DFT results

AgGaP2S6 in C2, #5 by r²SCAN+D3(BJ) → unit-cell volume (Z = 2) 406.7 Å³
AlNbO4 in P2/c, #13 by r²SCAN → unit cell volume 120.4 Å³, number of atoms in the cell 12
AgRb2GaF6 in P-3m1 by GGA-PBEsol → unit cell volume (Z = 1) 188.2 Å³
fcc Ir in Fm-3m by r²SCAN → unit-cell volume (4 atoms) 56.94 Å³
CdAg in Pm-3m, #221 by PBE+D3(BJ) → cell volume V (Z = 1) 36.84 Å³, volume per atom 18.42 Å³
ScCoGa in Pnma, #62 by r²SCAN → cell volume 190.0 Å³, number of atoms in the cell 12
Ta5Mo3 in Cmmm, #65 by r²SCAN → unit cell volume 272.2 Å³, number of formula units Z 2, volume per atom 17.01 Å³
Al4As3Sb in R3m, #160 by SevenNet-0 (machine-learned potential) → unit-cell volume (hexagonal axes) 600.2 Å³, number of formula units Z 3